Calculations on Au7In2Ga2 (space group C2/m) with r²SCAN yield an electrons per atom (filled shells, Ga 4s) of 1.4, a band centre from the Fermi level (filled shells, Ga 4s) of -6.44 eV, an electrons per atom (filled shells, Ga 4p) of 2.2 and a band centre from the Fermi level (filled shells, Ga 4p) of -3.84 eV. With r2SCAN+rVV10, we obtain for ZrGeF6 (space group Cmme) an electrons per atom (filled shells, Zr 4d) of 1.5, a band centre from the valence band top (filled shells, Zr 4d) of -4.71 eV, an electrons per atom (filled shells, Ge 4s) of 1.8, a band centre from the valence band top (filled shells, Ge 4s) of -3.38 eV, an electrons per atom (filled shells, Ge 4p) of 0.8 and a band centre from the valence band top (filled shells, Ge 4p) of -3.88 eV. With r²SCAN, we obtain for IrPTe (space group Pbca) an electrons per atom (filled shells, Ir 5d) of 8.0, a band centre from the valence band top (filled shells, Ir 5d) of -3.03 eV, an electrons per atom (filled shells, P 3p) of 3.4, a band centre from the valence band top (filled shells, P 3p) of -4.02 eV, an electrons per atom (filled shells, Te 5s) of 1.8 and a band centre from the valence band top (filled shells, Te 5s) of -11.99 eV. Calculations on AcSb5O12 (space group R-3m) with r²SCAN yield an electrons per atom (filled shells, Ac 6d) of 1.0, a band centre from the valence band top (filled shells, Ac 6d) of -2.51 eV, an electrons per atom (filled shells, Ac 5f) of 0.4, a band centre from the valence band top (filled shells, Ac 5f) of -2.40 eV, an electrons per atom (filled shells, Sb 5s) of 1.0 and a band centre from the valence band top (filled shells, Sb 5s) of -6.39 eV. With r²SCAN, we obtain for Lu5Ir2 (space group C2/c) an electrons per atom (filled shells, Lu 5d) of 2.0, a band centre from the Fermi level (filled shells, Lu 5d) of -2.29 eV, an electrons per atom (filled shells, Lu 4f) of 14, a band centre from the Fermi level (filled shells, Lu 4f) of -5.03 eV, an electrons per atom (filled shells, Ir 5d) of 8.1 and a band centre from the Fermi level (filled shells, Ir 5d) of -3.02 eV. Calculations on LaCo6Ga6 (space group Immm) with r²SCAN yield an electrons per atom (filled shells, La 5d) of 2.6, a band centre from the Fermi level (filled shells, La 5d) of -3.00 eV, an electrons per atom (filled shells, La 4f) of 0.2, a band centre from the Fermi level (filled shells, La 4f) of -1.85 eV, an electrons per atom (filled shells, Co 3d) of 7.7 and a band centre from the Fermi level (filled shells, Co 3d) of -2.71 eV. With r²SCAN, we obtain for Cm4VO4Se4 (space group C2/m) an electrons per atom (filled shells, O 2p) of 4.8, a band centre from the valence band top (filled shells, O 2p) of -4.03 eV, an electrons per atom (filled shells, Se 4p) of 4.6 and a band centre from the valence band top (filled shells, Se 4p) of -1.76 eV. Calculations on CaPdZnGe2 (space group I-4m2) with r²SCAN yield an electrons per atom (filled shells, Ge 4p) of 3.5 and a band centre from the Fermi level (filled shells, Ge 4p) of -3.07 eV. With r2SCAN+rVV10, we obtain for (NH4)2S2O5 (space group Pnma) an electrons per atom (filled shells, O 2p) of 4.9 and a band centre from the valence band top (filled shells, O 2p) of -3.73 eV. With r²SCAN, we obtain for Mg2Pd3In3 (space group P63/mcm) an electrons per atom (filled shells, Pd 4d) of 9.5, a band centre from the Fermi level (filled shells, Pd 4d) of -3.40 eV, an electrons per atom (filled shells, In 5s) of 1.2, a band centre from the Fermi level (filled shells, In 5s) of -5.73 eV, an electrons per atom (filled shells, In 5p) of 2.3 and a band centre from the Fermi level (filled shells, In 5p) of -3.18 eV. Calculations on Rb2KTlCl4 (space group P2/m) with r2SCAN+rVV10 yield an electrons per atom (filled shells, Rb 4p) of 6.0, a band centre from the valence band top (filled shells, Rb 4p) of -9.14 eV, an electrons per atom (filled shells, K 3p) of 6.0, a band centre from the valence band top (filled shells, K 3p) of -11.81 eV, an electrons per atom (filled shells, Tl 6s) of 1.9 and a band centre from the valence band top (filled shells, Tl 6s) of -2.90 eV. Calculations on Ba2CeUS6 (space group P21/c) with r2SCAN+rVV10 yield an electrons per atom (filled shells, U 5f) of 2.8, a band centre from the valence band top (filled shells, U 5f) of -2.12 eV, an electrons per atom (filled shells, S 3p) of 4.8 and a band centre from the valence band top (filled shells, S 3p) of -3.08 eV. With r2SCAN+U, we obtain for CeU2O7 (space group C2/m) an electrons per atom (filled shells, Ce 5d) of 1.3, a band centre from the valence band top (filled shells, Ce 5d) of -4.62 eV, an electrons per atom (filled shells, Ce 4f) of 0.8, a band centre from the valence band top (filled shells, Ce 4f) of -2.95 eV, an electrons per atom (filled shells, U 6d) of 1.5 and a band centre from the valence band top (filled shells, U 6d) of -4.46 eV. With r2SCAN+U, we obtain for Li5Co3O8 (space group P1) an electrons per atom (filled shells, Co 3d) of 7.0, a band centre from the valence band top (filled shells, Co 3d) of -3.10 eV, an electrons per atom (filled shells, O 2p) of 5.1 and a band centre from the valence band top (filled shells, O 2p) of -2.99 eV. Calculations on CdThI6 (space group P-31m) with r2SCAN+rVV10 yield an electrons per atom (filled shells, Cd 4d) of 10, a band centre from the valence band top (filled shells, Cd 4d) of -7.94 eV, an electrons per atom (filled shells, Th 6d) of 2.3, an electrons per atom (filled shells, Th 5f) of 0.7, a band centre from the valence band top (filled shells, Th 5f) of -0.96 eV and an electrons per atom (filled shells, I 5p) of 5.3. With r²SCAN, we obtain for Y3RhIr2Zn2In (space group Amm2) an electrons per atom (filled shells, Y 4d) of 2.1, a band centre from the Fermi level (filled shells, Y 4d) of -2.71 eV, an electrons per atom (filled shells, Rh 4d) of 8.7, a band centre from the Fermi level (filled shells, Rh 4d) of -2.28 eV, an electrons per atom (filled shells, Ir 5d) of 8.3 and a band centre from the Fermi level (filled shells, Ir 5d) of -2.44 eV. Calculations on CeSe4Br6 (space group P-1) with r2SCAN+rVV10 yield an electrons per atom (filled shells, Ce 5d) of 2.0, an electrons per atom (filled shells, Ce 4f) of 1.0, a band centre from the valence band top (filled shells, Ce 4f) of -0.87 eV, an electrons per atom (filled shells, Se 4p) of 3.8, an electrons per atom (filled shells, Br 4p) of 5.3 and a band centre from the valence band top (filled shells, Br 4p) of -1.34 eV. With r2SCAN+rVV10, we obtain for C13H13N3O4 (space group P21) an electrons per atom (filled shells, N 2p) of 3.3 and a band centre from the valence band top (filled shells, N 2p) of -7.45 eV. With r²SCAN, we obtain for gallium antimonate (space group P21/c) an electrons per atom (filled shells, Ga 4s) of 0.5, a band centre from the valence band top (filled shells, Ga 4s) of -6.20 eV, an electrons per atom (filled shells, Ga 4p) of 0.7, a band centre from the valence band top (filled shells, Ga 4p) of -3.96 eV, an electrons per atom (filled shells, Sb 5s) of 0.7 and a band centre from the valence band top (filled shells, Sb 5s) of -8.62 eV. Calculations on TiSn2O6 (space group P42/mnm) with r²SCAN yield an electrons per atom (filled shells, Ti 3d) of 1.9, a band centre from the valence band top (filled shells, Ti 3d) of -3.43 eV, an electrons per atom (filled shells, Sn 5s) of 0.6, a band centre from the valence band top (filled shells, Sn 5s) of -6.71 eV, an electrons per atom (filled shells, Sn 5p) of 0.8 and a band centre from the valence band top (filled shells, Sn 5p) of -4.15 eV. With r²SCAN, we obtain for Hf2AuIn (space group P4/mmm) an electrons per atom (filled shells, Hf 5d) of 3.1, a band centre from the Fermi level (filled shells, Hf 5d) of -2.13 eV, an electrons per atom (filled shells, Au 5d) of 9.5, a band centre from the Fermi level (filled shells, Au 5d) of -5.41 eV, an electrons per atom (filled shells, In 5s) of 1.0 and a band centre from the Fermi level (filled shells, In 5s) of -6.38 eV. With r²SCAN, we obtain for SrYON (space group Pbcm) an electrons per atom (filled shells, Y 4d) of 1.5, a band centre from the valence band top (filled shells, Y 4d) of -1.91 eV, an electrons per atom (filled shells, O 2p) of 5.3, a band centre from the valence band top (filled shells, O 2p) of -3.05 eV, an electrons per atom (filled shells, N 2p) of 4.3 and a band centre from the valence band top (filled shells, N 2p) of -1.33 eV. Calculations on Sc3Zr3MnAs2 (space group P-62m) with r²SCAN yield an electrons per atom (filled shells, Sc 3d) of 1.8, a band centre from the Fermi level (filled shells, Sc 3d) of -1.58 eV, an electrons per atom (filled shells, Zr 4d) of 3.2, a band centre from the Fermi level (filled shells, Zr 4d) of -1.71 eV, an electrons per atom (filled shells, Mn 3d) of 5.7 and a band centre from the Fermi level (filled shells, Mn 3d) of -2.47 eV. Calculations on Co(CH4N2S)2(SCN)2 (space group P-1) with r2SCAN+rVV10 yield an electrons per atom (filled shells, H 1s) of 0.5, a band centre from the valence band top (filled shells, H 1s) of -8.82 eV, an electrons per atom (filled shells, S 3p) of 4.4 and a band centre from the valence band top (filled shells, S 3p) of -2.59 eV.